Simulation summary

Sc6IrSn2 (space group P-62m) by r2SCAN => mean Bader basin volume V_Bader of Sc 13.5 Å³, mean Bader basin volume V_Bader of Ir 40.7 Å³, mean Bader basin volume V_Bader of Sn 40.8 Å³
KO₈Re₂Tl (space group #1) by r2SCAN => net magnetization 0.00 μ_B/atom
CuLuPbSe₃ (space group #62) by HSE06 => ΔHf -1.13 eV atom⁻¹
S₃TeTiW (space group #156) by PBEsol => calculated E_gap 0.00 eV
HfS₂ (space group #166), two-dimensional (2D) nanosheet, layer count 3 by r2SCAN+D3(BJ) => cleavage energy Ecl 0.32 J m-2
InScZn (space group #186) by r2SCAN => Drude plasma frequency 2.38 eV, square root of the mean-square Fermi velocity 5.06 ×10⁵ m/s, ρλ 44.9 ×10⁻¹⁶ Ω m², minimum plasma energy ħω_p 1.65 eV, largest principal value of ωp 2.67 eV, resistivity scaling figure of merit ρλ for the best axis 36.1 ×10⁻¹⁶ Ω m²
C₅H₇N₅O₆ (space group #2) by r2SCAN+rVV10 => C44 20.5 GPa, C55 25.0 GPa, C66 15.0 GPa, C14 -1.7 GPa, C15 18.1 GPa, C16 6.9 GPa
IrOPY (space group #129) by r2SCAN => ΔHf -2.17 eV atom⁻¹
BiCu₃IO₈Se₂ (space group #59) by r2SCAN+rVV10 => ΔHf -0.91 eV atom⁻¹
Rh3NiCu2 (space group P4mm) by LDA => DOS within ~0.2 eV of EF 1.315 states/eV per atom
LaO₆Y₃ (space group #206), (100) slab, terminated by half a layer of O over half a layer of Y, Y, 2 O, half a layer of O and 2 O, from the bulk band edges by r2SCAN => CBM depth below vacuum 1.81 eV
Ti3WIr2 (space group P4/mmm) by r2SCAN => resistivity–mean free path product along the worst axis 28.5 ×10⁻¹⁶ Ω m²
HfCoPt2 (space group I4/mmm) by r2SCAN => perceptual lightness L* 76, colour parameter a* 0.00, CIELAB b* -1, CIELAB chroma 1
HfZrO4 (space group P-4m2), (001) surface by r2SCAN => surface energy 1.39 J m-2
kesterite Ag₂GeS₄Zn (space group #82), zinc vacancy by HSE06 (remark: further charges may be stable) => (+2/0) transition level above the valence band 0.27 eV, (+2/0) transition level below the conduction band 1.89 eV, (0/-2) transition level above the valence band 0.77 eV, (0/-2) transition level below the conduction band 1.39 eV
Tl2Dy2NpS6 (space group C2/m) by r2SCAN+rVV10 => me* 4.90 m0
InIrLa₂ (space group #63) by r2SCAN => σ_abs/V for a small spherical nanoparticle in water at λ = 400–700 nm 18 μm²/μm³, σ_abs/V for a small spherical nanoparticle in water at λ = 700–1350 nm 6.9 μm²/μm³
Ru₅Ta₄Zn (space group #123) by r2SCAN => Drude plasma frequency 3.75 eV, square root of the mean-square Fermi velocity 3.64 ×10⁵ m/s, ρλ 14.5 ×10⁻¹⁶ Ω m², minimum plasma energy ħω_p 0.98 eV, largest principal value of ωp 4.54 eV, resistivity scaling figure of merit ρλ for the best axis 9.99 ×10⁻¹⁶ Ω m²
Tl4HgCl6 (space group P4/mnc) by r2SCAN+rVV10 => Hg–Cl nearest-neighbor distance 2.42 Å, Tl–Cl nearest-neighbor distance 3.12 Å
cubic CoSi (100)/tetragonal FeGa₃ (001) stack by r2SCAN+rVV10 (remark: this method failed a lab check: work of separation) => work of separation per unit area 2.73 J m-2
B2NP (space group P-4m2), at 6 GPa by PET-OMAD-S (machine-learned potential) => lowest optical phonon frequency at Γ (imaginary shown as negative) 393.5 cm-1, directionally averaged lattice thermal conductivity κL at 300 K 135.9 W m-1 K-1, basal-plane (⊥ c) lattice thermal conductivity at T = 300 K 135.6 W m-1 K-1, phonon thermal conductivity along the c-axis at 300 K 136.6 W m-1 K-1, lattice thermal conductivity (κxx + κyy + κzz)/3 at 300 K with one isotope per element 144.0 W m-1 K-1
InNTi₃ (space group #65), nitrogen-site sulfur, 1/6 substitution by PBEsol => DOS within ~0.4 eV of EF 0.691 states/eV per atom
CaGaMg₂ (space group #63), (001) slab, terminated by Mg over CaGa by r2SCAN => workfunction 3.22 eV
Fe₂IKO₆ (space group #146) by PBEsol+DMFT => largest screened d-shell local moment in the paramagnetic phase 4.691 μB, largest instantaneous d-shell magnetic moment 4.719 μB
Pd (111)/bixbyite-type In₂O₃ (110) interface by r2SCAN+rVV10 (remark: this method failed a lab check: a work of adhesion's change between two substrates) => interface separation energy 1.77 J m-2, min(W_sep, 2γ_metal) 1.77 J m-2, equilibrium wetting angle θeq 94 °
IrMg₆ (space group #63) by r2SCAN => calculated density 3.99 g/cc, ΔE vs. competing phases 42 meV/atom, E_coh per atom 2.68 eV atom⁻¹, electronic DOS g(EF) 0.44 per eV per atom
AgBr₆Fr₂Lu (space group #225) by r2SCAN+rVV10 => calculated E_gap 3.57 eV
Cr₂Ir₅Ru (space group #38) by r2SCAN => Ru quadrupolar asymmetry parameter ηQ 0.94, Ru quadrupolar coupling magnitude 21.4 MHz, highest NQR transition frequency for Ru 5.72 MHz
ZnPtCrO3 (space group P3m1) by r2SCAN+U => average volume per atom 11.4 Å³ per atom
Cs₃Mo₆O₃₈P₁₀ (space group #2) by r2SCAN+U => C24 2.0 GPa, C25 -2.6 GPa, C26 4.8 GPa, C34 -14.1 GPa, C35 -4.0 GPa, C36 4.1 GPa
Ca₂O₇Sb₂ (space group #12) by MACE-MPA-0+D3(BJ) (machine-learned potential) => lowest optical phonon frequency at Γ (imaginary shown as negative) 68.97 cm-1
Ca₃O₆U (space group #148), conduction-band electrons by r2SCAN + spin-orbit coupling (remark: The electrons are so heavy that they may hop rather than move in bands, which the calculation assumes) => (PF/τ)_max (300 K) 0.38 ×10¹⁰ W/(m K² s), (PF/τ)_max (600 K) 0.20 ×10¹⁰ W/(m K² s), (PF/τ)_max (900 K) 0.13 ×10¹⁰ W/(m K² s)